DFT results

DFT-LDA run on GeO2 (Pa-3) finished: volume of the conventional unit cell = 101.1 Å³, number of formula units Z = 4
r2SCAN meta-GGA run on AlO(OH) (Pmn21) finished: volume of the conventional unit cell (Z = 2) = 56.40 Å³
DFT-LDA run on lanthanum yttrium tantalum oxide (LaYTa2O8) (C2, #5) finished: unit cell volume = 297.7 Å³, number of atoms in the cell = 24, volume per atom = 12.41 Å³
r2SCAN meta-GGA run on ordered CuIn0.5Ga0.5Te2 (I-4, #82) finished: volume of the conventional unit cell = 461.0 Å³, number of atoms in the cell = 16